1. CHfRu in P-62m: PET-OMAD-S (machine-learned potential) lowest optical phonon at the zone centre (negative if imaginary) 130.3 cm⁻¹
2. HgMg3SeTe3 in P3m1: HSE lowest optical phonon at the zone centre (negative if imaginary) 24.11 cm⁻¹
3. Ag₄GaMgZn₂ in P4/mmm: HSE (remark: doubtful: it relaxed to a cell whose proportions differ from the given one's by over 8%) lowest optical phonon at the zone centre (negative if imaginary) 32.83 cm⁻¹
4. Ca₄Nb₂O₉ in P6₃/m: r²SCAN lowest optical phonon at the zone centre (negative if imaginary) -75.20 cm⁻¹, mean electronic relative permittivity 3.639, long-wavelength refractive index (mean over directions) 1.908, birefringence (extraordinary less ordinary index) -0.129